Sr2Lu2O5 [Cmcm] / r²SCAN / conventional cell volume (36 atoms): 534.6 Å³ / volume per atom: 14.85 Å³
GdZnGa [P-6m2] / r²SCAN / unit cell volume (Z = 1): 61.29 Å³
CuC [P-3m1] / r2SCAN+rVV10 / unit-cell volume (80 atoms): 678.4 Å³
BaAl2O(BO3)2 [R32] / r²SCAN / unit-cell volume (hexagonal axes, 36 atoms): 535.7 Å³ / volume per atom: 14.88 Å³
Ba4Bi2O [I4mm] / r2SCAN+rVV10 / unit-cell volume: 519.1 Å³ / number of atoms in the cell: 14
Y2Mg2O5 [P-1] / r²SCAN / unit cell volume (72 atoms): 897.1 Å³ / volume per atom: 12.46 Å³
Hf3B3C [Cmcm] / r²SCAN / unit cell volume (28 atoms): 324.0 Å³ / volume per atom: 11.57 Å³
PtNiSi2 [Pmc21] / MACE-MPA-0 (machine-learned potential) / volume of the conventional unit cell (Z = 2): 109.7 Å³ / volume per atom: 13.71 Å³